First-principles data

La4PdPt3Ge4N4 (I-42m) | PBEsol | cell volume (32 atoms) 549.9 Å³ | volume per atom 17.18 Å³
Y2InGa2As5 (I4mm) | PBEsol | cell volume (Z = 2) 436.5 Å³
La4PTe3 (I4/mmm) | r2SCAN | cell volume (Z = 2) 523.9 Å³
BaPbO2 (P21/c) | r2SCAN | cell volume (Z = 4) 323.5 Å³ | volume per atom 20.22 Å³
WFe2 (Fd-3m) | PBEsol | cell volume 283.9 Å³ | number of formula units Z 8 | volume per atom 11.83 Å³
ordered NaCl0.6I0.4 (C2/m) | PBE | cell volume 555.0 Å³ | number of atoms in the cell 20
BaFeH8 (Amm2) | r2SCAN | cell volume 197.2 Å³ | number of atoms in the cell 20 | volume per atom 9.860 Å³
ordered MgSn0.5Si0.5N2 (I-42m) | PET-OMAD-S (machine-learned potential) | cell volume 194.3 Å³ | number of atoms in the cell 16
W3AlC2 (P63/mmc) | PBE | cell volume (Z = 2) 151.4 Å³
La11InGa20O48 (F222) | HSE06 | cell volume (320 atoms) 4016 Å³ | volume per atom 12.55 Å³
LiPtH2F8 (P-1) | r²SCAN+rVV10 | cell volume (Z = 1) 130.3 Å³
Ba2AlTaO6 (P4/mmm) | MACE-MPA-0 (machine-learned potential) | cell volume 133.9 Å³ | number of formula units Z 1
wurtzite InN | r²SCAN+D3(BJ) | cell volume 61.99 Å³ | number of formula units Z 2
BaPbHf2O6 (P4/mmm) | PET-OMAD-S (machine-learned potential) | cell volume (Z = 1) 141.0 Å³
In2Al2N3Sb (Pmm2) | PBEsol | cell volume (Z = 1) 139.6 Å³
VIBr3 (Pmn21) | r²SCAN+U+rVV10 | cell volume 355.6 Å³ | number of formula units Z 2 | volume per atom 35.56 Å³